DFT results

pyrochlore Ca2Nb2O7 (110) on cubic GaSb (110) by r2SCAN+rVV10 → work of separation 0.383 J/m², shortest distance across 1.94 Å
Al2La4O9 [P2_1/c, No. 14], Co dopant on an Al site, 4e (0.15, 0.19, 0.62) by r2SCAN with HSE06 band edges → transition level below conduction band (+2/+1) 5.18 eV, transition level above valence band (+1/0) 1.84 eV, transition level below conduction band (+1/0) 3.87 eV, transition level above valence band (0/-1) 3.15 eV, transition level below conduction band (0/-1) 2.56 eV
U2CrNaO8 [Cmmm, No. 65] by r2SCAN+U shifted to the HSE06 gap → refractive index at long wavelengths 2.20, electronic permittivity 4.85, refractive index at 589 nm 2.29, birefringence at long wavelengths 0.286, birefringence at 589 nm 0.331, Abbe number 17
SnLa3O6 [R-3, No. 148] by r²SCAN → elastic constant (C11) 172 GPa, elastic constant (C12) 79.2 GPa, elastic constant (C13) 97.7 GPa, elastic constant (C33) 152 GPa, elastic constant (C44) 37.8 GPa, elastic constant (C14) -4.9 GPa